crystal  space group  system  theory  remark  result  experimental value
Ag2 Ba1 Ge1 S1 Te3  P1  electron carriers  HSE06 + spin-orbit coupling  -  thermopower at 900 K for a doping level of 1e+18 cm⁻³ -298 uV/K; thermopower at 900 K for a doping level of 1e+19 cm⁻³ -324 uV/K; thermopower at 900 K for a doping level of 1e+20 cm⁻³ -156 uV/K  -
h-BN  -  -  r2SCAN+D4  -  theoretical band gap E$_g$ 4.79 eV  band gap 6.4 eV (hexagonal, approximate)
F6 Ni1 Rb2 Sn1  Fm$\bar{3}$m  -  r2SCAN+U  -  density of states effective mass for electrons 7.7 m0; effective density of states at the conduction band edge at room temperature 5.4e+20 cm⁻³; ΔE to next CB (same spin) 0.00 eV; hole effective mass 1.5 m0; effective hole mass for density of states calculations 2.9 m0; valence-band effective DOS at room temperature 1.2e+20 cm⁻³  -
La1 Mg1 Ru1  C2/m  -  r2SCAN  -  unscreened plasma energy of the conduction electrons 3.09 eV; smallest principal Drude plasma energy ħω_p 2.40 eV; energy of the lowest-lying plasmon 13.19 eV; Q$_{LSP}$ (−ε′/ε″) at 633 nm 0.14; total solar absorptance of an opaque surface 43 %; luminous transmittance of a 10 nm thick film 23 %  -
Ag1 Au4 La5  P4/mmm  -  r2SCAN  -  G 19.3 GPa; Young's modulus 52.9 GPa; Poisson's ratio 0.37; ρ$_{calc}$ 9.76 g/cc; hydrostatic bulk modulus 67.5 GPa; A$_U$ 0.00  -
Cs3 Dy2 S6 Y1  C2/m  -  r2SCAN+rVV10  4f levels left out  energy above hull (E$_{hull}$) 3 meV per atom; ρ$_{calc}$ 4.87 g/cc  -
Ta13 W3  Amm2  -  r2SCAN  -  E$_f$ -0.03 eV atom⁻¹  -
Ga1 N5 Sr6(10$\bar{1}$1) surface  P6$_3$/mcm  Sr-terminated, with N, Sr and SrN beneath, from the bulk band edges  r2SCAN  -  VBM depth below vacuum 2.44 eV  -
Ru1 Ta1 V2  F$\bar{4}$3m  -  r2SCAN  -  μ_Ru 0.21 μ_B  -
Mg14ZnCoO16  P4/mmm  -  HSE06  -  maximum absolute site-projected moment within Co spheres 2.61 μ_B  -
ordered Sn$_{0.125}$Ge$_{0.125}$Si$_{0.75}$  R3m  -  HSE06  -  E$_f$ 0.08 eV atom⁻¹  -
BeGaAlSe4  I-4  -  r2SCAN  without LO-TO splitting  highest optical phonon frequency at Γ 478 cm⁻¹  -
C7H7N3OS  P-1  -  HSE06  -  theoretical band gap E$_g$ 3.72 eV  -
Cu2 Si1 Sr1 Te4  I$\bar{4}$2m  -  DD-r2SCANH with spin-orbit coupling  -  DD-r2SCANH minimum direct gap minus fundamental gap 0.00 eV  -
ordered In$_{0.2}$Al$_{0.8}$P(100) surface  I$\bar{4}$  17.5-Å-thick slab  PBEsol  -  VBM depth below vacuum 5.10 eV  -
Mg1 O3 Ti1  R32  same cell size and shape as MgHfO$_3$  TASK  -  theoretical band gap E$_g$ 2.20 eV  unstrained Mg1 O3 Ti1 (geikielite, R-3): band gap 3.7 eV
Pd1 S4 U2  Fdd2  -  r2SCAN  -  magnetisation μ$_{0M}$ 0.31 T  -
Sb2 Se5 Sn1  P1  -  r2SCAN+D3(BJ)  -  longest center-to-vertex distance in the Sn coordination polyhedron 2.564 Å  -
Al4 Mn1 Ru5  P4/mmm  -  PBEsol+DMFT  -  largest persistent d-electron local moment in the paramagnet 2.673 μ_B; max. d-shell μ$_{inst}$ 3.060 μ_B  -
C13H19F2NO5  P-1  -  r2SCAN + spin-orbit coupling  -  valence-band spin-splitting energy 0.00 meV; valence-band spin-splitting coefficient α 0.00 eV Å; conduction-band spin splitting 0.00 meV; CB spin-splitting coefficient α 0.00 eV Å  -
Cu2 Ge1 S3  Imm2  -  r2SCAN+D3(BJ)  -  average DOS within approximately ±0.4 eV of the Fermi level 0.100 states/eV per atom  -
Bi2 O10 Se3  C2/c  Se 3d core electrons, reference: 2H-NbSe2, in space group 194  r2SCAN  -  E$_B$ referred to the valence-band maximum (VBM) 56.78 eV; shift in binding energy 3.68 eV; initial-state component of the XPS chemical shift 2.08 eV; final-state contribution to the core-level shift 1.60 eV  -
P2 Pt8 Y1(111) surface  C2/m  -  r2SCAN  -  E$_{surf}$ 1.51 J/m2  -
Cu1 O3 Y1  Pbcm  Y 3d5/2 core electrons  HSE06  -  E$_B$ referred to the valence-band maximum (VBM) 153.21 eV  -
S2 Se1  C2  -  r2SCAN+rVV10  -  mean Se Bader volume 29.0 Å³; mean S Bader volume 26.0 Å³  -
C1 O2  Cc  -  PBEsol  -  lowest ω$_{opt}$(Γ) (< 0 if imaginary) 133.7 cm⁻¹; average high-frequency dielectric constant 3.201; mean long-wavelength refractive index 1.789  C1 O2 (cubic): refractive index 1.4 (at 589 nm, solid C1 O2)
F2 Ga1 O6 Sc1 Se2  Pm  same cell size and shape as LuScSe$_2$O$_6$F$_2$  HSE06+BSE  -  electron–hole binding energy of the lowest direct excitonic state 0.937 eV; first bright exciton energy E$_X$ 3.545 eV; n$_{BSE}$(589 nm) 1.980  -
Ge2 Nb1 Ni2 Sc1  R3m  -  r2SCAN  -  ρ$_{calc}$ 6.97 g/cc; decomposition energy (negative if stable) -6 meV per atom; cohesive energy 5.28 eV atom⁻¹  -
Bi1 Gd1 O4(021) surface  C2/c  terminated by a half-occupied layer of O, with O, a half-occupied layer of O and O beneath  r2SCAN  -  E$_{surf}$ 0.82 J/m2  -
Co1 Ge1 Y1  Pnma  -  r2SCAN  -  volume scaling exponent of the magnetic moment 2.12; hydrostatic bulk modulus 92.8 GPa  -
Br1 Ca2 N1  R$\bar{3}$m  600 K  r2SCAN  -  lattice thermal conductivity along the a axis within a single 100 nm grain 2.7 W m-1 K-1; b-axis κ$_{ph}$ within one 100 nm crystallite 2.7 W m-1 K-1; phonon thermal conductivity in the c direction inside one 100 nm grain 1.3 W m-1 K-1  -
Al5 Ni3 Pt2  C2/m  (001) plane strained biaxially by +3%  HSE06  -  average DOS within approximately ±0.2 eV of the Fermi level 0.297 states/eV per atom; E(ε) − E(0) 22.26 meV per atom; mean biaxial stress (tension positive) 8.531 GPa  -